Simulation summary

revPBE predicts that the point defect N_{i}[0] in orthorhombic ordered Ge1.5Si1.5N4 in Imm2 (28-atom cell) (remark: doubtful) has a net spin moment of the cell of 0.500 μB and a largest spin moment on one atom of 0.282 μB. PBEsol predicts that the point defect Ga_{Ge} (6-fold site) in monoclinic MgGeO3 in Cm (1 in 6) (remark: doubtful) has a net spin moment of the cell of 0.999 μB and a largest spin moment on one atom of 0.245 μB.